DFT results

crystal	symmetry	system	experiment	theory	incompressibility [GPa]
Ti2MnIr2AuAl2	P-4m2, No. 115	-	-	r2SCAN meta-GGA	213
Hf6RhAs2	P-62m, No. 189	-	-	r2SCAN meta-GGA	146
LiLuSTe	P3m1, No. 156	-	-	HISS	44
NaCl-type LaTe	-	-	bulk modulus 60.6 GPa	DFT (PBEsol)	62
Y2Ni2Se	R-3m, No. 166	-	-	DFT (PBEsol)	94
ScSbS3	P2_1/m, No. 11	-	-	r2SCAN+rVV10	36
MnGa2	P4/mmm, No. 123	-	-	r2SCAN meta-GGA	84
Ga2AlB2As5	Imm2, No. 44	-	-	MACE-MPA-0 (machine-learned potential)	71
LaAuO3	Ama2, No. 40	using the LaCuO3 cell parameters	-	SevenNet-l3i5 (machine-learned potential)	135
Sc4Hf2C5	P2/m, No. 10	-	-	r2SCAN meta-GGA	151
TiAg3S4	P-43m	-	-	MACE-MPA-0 (machine-learned potential)	18
Be2GaSi2N5	P2_1, No. 4	-	-	r2SCAN meta-GGA	225
C14H30N8O4Pt	P-1	-	-	r2SCAN+rVV10	18
La2AlGe2	C2/c	-	-	r2SCAN+rVV10	73
SrPd4Pt	Cmmm, No. 65	-	-	r2SCAN meta-GGA	131
Sr3Pd4Si2	C2/m	-	-	r2SCAN meta-GGA	59
Ni2Ga3	P-3m1, No. 164	-	-	r2SCAN meta-GGA	144
MnPd3Al2	P4/mmm	-	-	r2SCAN meta-GGA	153
cubic RbMgF3	-	-	-	r2SCAN meta-GGA	77
SrCaRh2Si2	P4mm, No. 99	-	-	r2SCAN meta-GGA	43
CaGe3	I4/mmm, No. 139	-	-	r2SCAN meta-GGA	55
RbAlP	C2/m, No. 12	-	-	r2SCAN meta-GGA	32
In5As3S2O	Pmm2, No. 25	-	-	SevenNet-l3i5 (machine-learned potential)	32
Zn3TeO6	C2/c	-	-	r2SCAN meta-GGA	137